First-principles data

Crystal; Symmetry; Theory; Remark; Result
AuSnSrZn₂; Imm2; PET-MAD-S 1.6 (machine-learned potential); -; unit cell volume (Z = 2) 224.4 Å³
LaY2Mg2; Cmcm; r2SCAN; -; "conventional cell volume 606.2 Å³; number of atoms in the cell 20"
CMo₃Zn₃; Fd3̄m; r2SCAN; -; cell volume (112 atoms) 1448 Å³
Ag2Cu; P4/nmm; r2SCAN; -; "volume of the unit cell 92.10 Å³; number of atoms in the cell 6"
Ag₂Cl₂I; Immm; r2SCAN; -; "unit cell volume 273.4 Å³; number of formula units Z 2"
KRbTe; F4̄3m; WC; -; "conventional cell volume (Z = 4) 571.2 Å³; volume per atom 47.60 Å³"
HfTiO4; P21; PET-MAD-S 1.6+D3(BJ) (machine-learned potential); -; "cell volume 126.5 Å³; number of atoms in the cell 12"
ordered CdS₀.₂₅Se₀.₇₅; Cm; PBEsol; -; "cell volume 435.8 Å³; number of atoms in the cell 16; volume per atom 27.24 Å³"
Ir3Rh5; P4/mmm; PBEsol; -; cell volume (Z = 1) 109.7 Å³
AgBi2F12; P-1; r2SCAN+rVV10; -; "unit-cell volume 213.6 Å³; number of atoms in the cell 15"
BPd; Pnma; r2SCAN; -; unit-cell volume (8 atoms) 85.44 Å³
LiZnInF6; P42nm; r2SCAN; -; "unit cell volume 214.4 Å³; number of formula units Z 2"
ordered AlP₀.₅As₀.₅; P3m1; r2SCAN; -; "unit cell volume 260.2 Å³; number of atoms in the cell 12"
C₃ScZr₂; I4/mmm; PBE; -; "volume of the conventional unit cell (Z = 2) 154.6 Å³; volume per atom 12.88 Å³"
AsB₂Sb; P4̄m2; PBE; -; "unit cell volume 64.15 Å³; number of atoms in the cell 4; volume per atom 16.04 Å³"
Ni₄Si₂Y; I4/mcm; r2SCAN; -; "unit-cell volume 370.7 Å³; number of formula units Z 4"
Ta3Sn; Pm-3n; WC; -; "volume of the conventional unit cell 146.5 Å³; number of atoms in the cell 8; volume per atom 18.31 Å³"
AlNTi₂; C2/m; HSE06; -; "cell volume 104.1 Å³; number of atoms in the cell 8"
F₆ScTl; R3̄; MACE-MPA-0 (machine-learned potential); doubtful; unit cell volume (hexagonal axes, 24 atoms) 452.8 Å³
Hf₃S₃Se₂Te; R3; HSE06+D3; -; cell volume V (hexagonal axes, Z = 3) 681.0 Å³
ordered Cd₀.₅Zn₀.₅S; P4̄m2; PET-OMat-S (machine-learned potential); -; "conventional cell volume 92.09 Å³; number of atoms in the cell 4"
Co₂Ni₃Te; P6₃/m; r2SCAN; -; "cell volume (36 atoms) 488.5 Å³; volume per atom 13.57 Å³"
ScGaYAlN4; Pm; PBEsol; -; "cell volume (8 atoms) 105.1 Å³; volume per atom 13.13 Å³"
S₃Ti; P2₁/m; GFN1-xTB (tight binding); doubtful; "volume of the unit cell (Z = 2) 129.7 Å³; volume per atom 16.21 Å³"
Zr2RhIrBi2; P-4m2; r2SCAN+D4; -; conventional cell volume (Z = 1) 131.6 Å³
Cd2HgMgS4; Pmm2; LDA; -; "unit cell volume 187.6 Å³; number of formula units Z 1"
BaSnI4; P2/c; r2SCAN+rVV10; -; "unit cell volume 524.3 Å³; number of formula units Z 2"
Sc2IrZn; Fm-3m; r2SCAN; -; "unit cell volume 277.3 Å³; number of atoms in the cell 16; volume per atom 17.33 Å³"
Fe₃Ir; P4/mmm; PBEsol; -; "unit cell volume 49.02 Å³; number of atoms in the cell 4"
Hg₃Se₄Zn; R3m; r2SCAN+D3(BJ)-ATM; -; "unit cell volume (hexagonal axes) 658.0 Å³; number of formula units Z 3"
O₄VW; P6̄m2; PBE+D3(BJ); -; "unit cell volume (6 atoms) 66.15 Å³; volume per atom 11.02 Å³"
AuHfZnZr; P4mm; optB88-vdW; -; unit cell volume (4 atoms) 76.77 Å³